Calculated properties

With the bands' velocities (r2SCAN, with PBEsol's spin-orbit correction), we obtain for AlTa₄C₃ MAX phase a plasma energy in r2SCAN, with any correction for spin-orbit coupling of 3.26 eV.